Computed values

- YCoCuSi₂ (I-4m2): r²SCAN log moment slope with log volume 0.98, hydrostatic bulk modulus 130 GPa
- YZrZn₃ (Cmcm): r²SCAN electrons per atom (filled shells, Y 4d) 2.7, band centre from the Fermi level (filled shells, Y 4d) -1.93 eV, electrons per atom (filled shells, Zr 4d) 3.3, band centre from the Fermi level (filled shells, Zr 4d) -1.34 eV, electrons per atom (filled shells, Zn 3d) 9.9, band centre from the Fermi level (filled shells, Zn 3d) -7.22 eV